Calculated properties

formula; symmetry; functional; result
MgZr2Sn intermetallic; P4/mmm, No. 123; r2SCAN; "E above hull 88 meV atom⁻¹; atomization energy per atom 4.43 eV/atom; total density of states (TDOS) at EF 0.81 per eV per atom; Sommerfeld parameter γ from the bare DOS at EF 7.60 mJ/(mol K²); mass density 6.21 g/cm^3; formation energy per atom including spin-orbit coupling -0.339 eV/atom"
LaYMo2N6; C2/c; PET-MAD, harmonic, on a structure that the potential relaxed and DFT didn't; "upper-to-lower edge frequency ratio of the lowest phonon band gap (machine-learning potential, 1 if no gap) 1.11; zero-point vibrational energy (ZPVE) from a machine-learning interatomic potential 67.9 meV atom⁻¹; vibrational entropy at 298 K by a learned potential 212 J/(mol K)"